Calculations on MnPt5Ni6 in #123 with PET-OMat-S (machine-learned potential) yield a unit cell volume (12 atoms) of 157.5 Å³.
Calculations on Fe6Co2Al in R-3 with r2SCAN yield a unit cell volume (hexagonal axes, 27 atoms) of 315.1 Å³.
Calculations on Y2PtSi in #38 with r2SCAN yield a unit cell volume (8 atoms) of 178.6 Å³.
With PET-OMat-S+D3(BJ) (machine-learned potential), we obtain for In2Ga2SSe3 in P3m1 a unit cell volume of 208.8 Å³ and a number of atoms in the cell of 8.
Calculations on ZrGa2Al3 in #115 with LDA yield a unit cell volume (Z = 1) of 104.4 Å³ and a volume per atom of 17.39 Å³.
With PBE, we obtain for NiPtS2 in P42/m a unit cell volume of 257.8 Å³ and a number of atoms in the cell of 16.
Calculations on Cr2Si2O7 in #12 with r2SCAN+U+rVV10 yield a unit cell volume of 229.0 Å³ and a number of atoms in the cell of 22.
With rVV10, we obtain for RaIn2Br6 in #146 a unit cell volume (hexagonal axes) of 1040 Å³ and a number of formula units Z of 3.
With PBE, we obtain for CaMn4Pd3O12 in Im-3 a unit cell volume (40 atoms) of 400.8 Å³.
With PBE, we obtain for BaSrHf2O6 in #123 a unit cell volume of 144.6 Å³, a number of atoms in the cell of 10 and a volume per atom of 14.46 Å³.
With LDA, we obtain for K2PdH6 in #225 a unit cell volume (36 atoms) of 492.1 Å³.
With SevenNet-0 (machine-learned potential), we obtain for MgSnF6 in #12 a unit cell volume of 244.6 Å³ and a number of atoms in the cell of 16.
Calculations on AgAlClBr3 in #1 with r2SCAN yield a unit cell volume (6 atoms) of 190.9 Å³ and a volume per atom of 31.82 Å³.
Calculations on LaFeAl2O6 in #121 with PET-OMat-S (machine-learned potential) (remark: not the ground state) yield a unit cell volume of 206.3 Å³ and a number of atoms in the cell of 20.
With r2SCAN, we obtain for AuPd2CoSn2 in #156 a unit cell volume of 98.49 Å³, a number of atoms in the cell of 6 and a volume per atom of 16.42 Å³.
Calculations on GaAl2N2As in #156 with r2SCAN yield a unit cell volume (12 atoms) of 166.9 Å³.
With r2SCAN, we obtain for Na2BiSbSe4 in #14 a unit cell volume of 854.7 Å³ and a number of atoms in the cell of 32.
With r2SCAN, we obtain for Sr4GaAl3 in #25 a unit cell volume of 265.2 Å³, a number of formula units Z of 1 and a volume per atom of 33.15 Å³.
Calculations on GaGeCl3 in R-3 with optB86b-vdW yield a unit cell volume (hexagonal axes, 30 atoms) of 830.1 Å³ and a volume per atom of 27.67 Å³.
With PBEsol, we obtain for V4IrNi3 in #166 a unit cell volume (hexagonal axes, 24 atoms) of 294.1 Å³.
Calculations on ZnInIO6 in #102 with r2SCAN+rVV10 yield a unit cell volume (18 atoms) of 208.6 Å³.
Calculations on Dy2O3 in Ia-3 with PBE yield a unit cell volume of 1215 Å³ and a number of formula units Z of 16.
With MACE-MPA-0 (machine-learned potential), we obtain for CsNa3 in #123 a unit cell volume of 212.3 Å³, a number of formula units Z of 1 and a volume per atom of 53.08 Å³.
Calculations on PtPd5 in #187 with LDA yield a unit cell volume of 85.89 Å³, a number of atoms in the cell of 6 and a volume per atom of 14.31 Å³.
Calculations on Sr2BiNbO6 in C2/m with OFR2 yield a unit cell volume (Z = 2) of 292.7 Å³.
Calculations on CsCl-type CsBr in Pm-3m with PBEsol yield a unit cell volume of 76.06 Å³ and a number of formula units Z of 1.
Calculations on Rh2FeGa in #139 with r2SCAN yield a unit cell volume (Z = 2) of 107.4 Å³.
Calculations on CoAgC2 in #38 with MACE-MPA-0 (machine-learned potential) yield a unit cell volume of 85.28 Å³ and a number of formula units Z of 2.
With PBEsol, we obtain for BaMgAgAl in #160 a unit cell volume (hexagonal axes, Z = 3) of 340.5 Å³.
Calculations on Ta4Mo5 in I4/mmm with r2SCAN+SOC yield a unit cell volume of 298.2 Å³ and a number of formula units Z of 2.
Calculations on LaBiAl2O6 in #121 with r2SCAN yield a unit cell volume (20 atoms) of 216.0 Å³.
Calculations on double perovskite Cs2NaFeCl6 in Fm-3m with PBEsol yield a unit cell volume of 1080 Å³, a number of atoms in the cell of 40 and a volume per atom of 27.00 Å³.